First-principles data

Task: estimate the vdW-DF2 result for CoAg5 [Cmmm] (remark: not the ground state).
Answer: unit cell volume (Z = 2) 227.2 Å³ and volume per atom 18.93 Å³

Task: estimate the GGA-PBE result for rutile titanium dioxide.
Answer: unit cell volume 64.19 Å³, number of atoms in the cell 6 and volume per atom 10.70 Å³

Task: estimate the HSE result for Tl3(SeO4)F [P-43m].
Answer: unit cell volume 191.9 Å³ and number of atoms in the cell 9

Q: What does r²SCAN give for Sn3Ge5 [P-43m]?
A: The unit cell volume is 218.1 Å³, the number of formula units Z is 1 and the volume per atom is 27.27 Å³.

Q: What does LDA give for ZnTe [R-3m]?
A: The unit cell volume (hexagonal axes) is 311.1 Å³ and the number of atoms in the cell is 12.

Q: What does vdW-DF2 give for rock salt titanium nitride?
A: The unit cell volume (Z = 4) is 80.96 Å³.

Q: What does r²SCAN give for cubic potassium hexabromostannate?
A: The unit cell volume is 1206 Å³ and the number of atoms in the cell is 36.

Task: estimate the GGA-PBEsol result for Sc3AlIn2N6 [Cm].
Answer: unit cell volume (24 atoms) 267.8 Å³

Q: What does PET-MAD-S 1.6+D3(BJ) (machine-learned potential) give for Cd3ZnSe4 [R3m]?
A: The unit cell volume (hexagonal axes) is 643.1 Å³ and the number of atoms in the cell is 24.

Q: What does RPBE give for NiCu2 [Fm-3m]?
A: The unit cell volume (Z = 4) is 172.5 Å³.

Task: estimate the LDA result for NaLi2Sb [R3m].
Answer: unit cell volume (hexagonal axes) 277.3 Å³ and number of atoms in the cell 12

Task: estimate the MACE-MPA-0 (machine-learned potential) result for RbCd2AsSe [I-4m2].
Answer: unit cell volume (10 atoms) 353.7 Å³

Task: estimate the SevenNet-0 (machine-learned potential) result for TaNbTe8 [P422].
Answer: unit cell volume 306.3 Å³ and number of formula units Z 1

Q: What does r²SCAN give for Al2Tl2SSe3 [P3m1]?
A: The unit cell volume is 184.7 Å³ and the number of atoms in the cell is 8.

Q: What does MACE-MPA-0 (machine-learned potential) give for karrooite (magnesium dititanate) [Cmcm]?
A: The unit cell volume is 374.9 Å³, the number of formula units Z is 4 and the volume per atom is 11.71 Å³.

Q: What does r²SCAN give for SrCaHf2O6 [I-42m]?
A: The unit cell volume is 263.9 Å³ and the number of formula units Z is 2.

Task: estimate the r²SCAN result for Mn9Ga8S20 [P3m1].
Answer: unit cell volume (37 atoms) 800.7 Å³

Task: estimate the r²SCAN+rVV10 result for PdReCl6 [R-3].
Answer: unit cell volume (hexagonal axes) 511.4 Å³, number of formula units Z 3 and volume per atom 21.31 Å³

Q: What does GGA-PBE give for TaWCo4 [P-3m1]?
A: The unit cell volume (Z = 2) is 147.8 Å³.

Q: What does r²SCAN+U give for Cs2FeF4 [I4/mmm]?
A: The unit cell volume is 272.3 Å³ and the number of atoms in the cell is 14.

Q: What does GGA-PBEsol give for Hf3NbCN2 [Imm2]?
A: The unit cell volume is 181.4 Å³ and the number of formula units Z is 2.

Q: What does r²SCAN give for thorium molybdate [P2_12_12_1]?
A: The unit cell volume (44 atoms) is 737.0 Å³.

Q: What does LDA give for Pb2ZrNbO6 [P4/mmm]?
A: The unit cell volume (10 atoms) is 134.7 Å³.

Task: estimate the rVV10 result for CoPS4 [C2/m].
Answer: unit cell volume (Z = 2) 211.6 Å³ and volume per atom 17.63 Å³